Simulation summary

* tetragonal spinel Cu2GeO4, double counting: following, bands: pbesol, kelvin: 600: PBEsol+DMFT at 600 K relative DMFT spectral weight of the magnetic ions at the poorer gap edge (taken as 0 for no gap or a gap set by a wide band) 54 %
* Cl1 Ir1 Se1 (space group P3m1, #156), Mössbauer signal from 193Ir nuclei: r²SCAN+rVV10 δ(Ir) relative to metallic Ir -0.96 mm/s
* a-Si0.8Zr0.2O2/GaN: r²SCAN with hybrid band edges (remark: a learned potential made the glass; this method failed a lab check: barrier for electrons) electron injection barrier 3.50 eV
* CrB-type VB (space group Cmcm), +2.4% biaxial strain in the (100) plane, other dimensions held: HSE06 lowest Γ-point phonon frequency excluding acoustic modes (imaginary reported as negative) 246.6 cm^-1
* InOF (space group Fddd): r²SCAN ratio of bulk modulus to shear modulus 2.48, vl 6.10 km s⁻¹, transverse sound velocity 3.13 km s⁻¹, mean acoustic wave velocity 3.50 km s⁻¹, ΘD 448 K, κL,min 1.3 W m-1 K-1
* Zr6VRu5 (space group Immm): r²SCAN closest Zr–Ru contact distance 2.82 angstrom, closest Zr–V contact distance 2.86 angstrom
* La2 Sn3 Zn2 (space group Cmcm, #63): r²SCAN reflectance at a wavelength of 450 nm 54 %, reflectance at a wavelength of 550 nm 56 %, reflectance at a wavelength of 633 nm 56 %, reflectance at a wavelength of 650 nm 56 %
* Cl2 Cs4 I3 Tl1 (space group P1, #1): r²SCAN calculated density 3.911 g/cm³, average nearest-neighbor distance ⟨dNN⟩ 3.391 angstrom, cell parameter a 7.594 angstrom, unit-cell edge length b 8.891 angstrom, c 8.929 angstrom, average Cl nearest-neighbor distance 3.132 angstrom